Computed values

MACE-MPA-0 (machine-learned potential) predicts that ilmenite LiNbO3 has a cell volume V (hexagonal axes, 30 atoms) of 352.5 Å³ and a volume per atom of 11.75 Å³.

DFT (PBEsol) predicts that Fe4 Mn5 Rh1 [P4/mmm, no. 123] has a unit-cell volume (10 atoms) of 111.6 Å³ and a volume per atom of 11.16 Å³.